At the r2SCAN+D3(BJ) level, C12H12Br2Cl2AuN2 in P-1 (+2.4% uniaxial strain along [100], other dimensions held) shows a mean distance to the nearest neighbour of 1.312 Å, a shortest distance from Cl to its first shell of neighbours of 1.721 Å and a longest distance from Cl to its first shell of neighbours of 1.721 Å. According to r2SCAN+rVV10 with HSE06 band edges, face-centered cubic Ag(100)/normal spinel MgIn2S4(100) (remark: this method failed a lab check: a barrier's change between two metals on one substrate) has an electron barrier of 0.317 eV and a hole barrier of 2.41 eV. According to r2SCAN+rVV10, palmierite-type Ba3V2O8(0001) on top of hexagonal WSe2(0001) has a work of separation of 0.334 J/m², a shortest distance across of 3.53 Å and an interface dipole of -0.428 eV. At the Eliashberg theory (on r2SCAN's linear response, with PBEsol's spin-orbit correction) level, Sn4Sb2P in R-3m shows a Sommerfeld coefficient γ in r2SCAN, with any correction for spin-orbit coupling of 8.30 mJ/(mol K²), a superconducting temperature by anisotropic Eliashberg theory in r2SCAN, with any correction for spin-orbit coupling of 1.9 K, an electron-phonon coupling λ of 0.61, a superconducting temperature by isotropic Eliashberg theory of 1.8 K, a London penetration depth without defects in r2SCAN, with any correction for spin-orbit coupling of 54 nm and a coherence length without defects in r2SCAN, with any correction for spin-orbit coupling of 390 nm. According to r2SCAN+rVV10, the (110) facet of TbPbSn2 in P4/mmm has a work function of 4.14 eV. At the DFT (r2SCAN) level, Ta2V3Ni in R-3m (remark: metallic, and in good metals electrons carry most of the heat) shows an electronic thermal conductivity by Wiedemann Franz at 300 K of 13 W/(m K), a bulk over shear modulus of 2.44, a longitudinal sound speed of 5.51 km/s, a transverse sound speed of 2.84 km/s, a mean sound speed of 3.18 km/s, a Debye temperature of 389 K and a minimum lattice thermal conductivity of 1.1 W/(m K). At the DFT (r2SCAN) level, MgNbN2 in I41/amd (remark: metallic, and in good metals electrons carry most of the heat) shows a bulk over shear modulus of 1.37, a longitudinal sound speed of 9.14 km/s, a transverse sound speed of 5.56 km/s, a mean sound speed of 6.14 km/s, a Debye temperature of 842 K and a minimum lattice thermal conductivity of 2.4 W/(m K). According to DFT (r2SCAN), Zr8Co2C in C2/m has a unscreened plasma energy of free electrons of 2.74 eV, a least unscreened plasma energy over polarisations of 1.79 eV, a lowest plasmon of 16.72 eV, a plasmonic quality −ε1/ε2 at 633 nm of 0.04, a sunlight absorbed by an opaque piece of 41 % and a daylight through a 10 nm film of 22 %.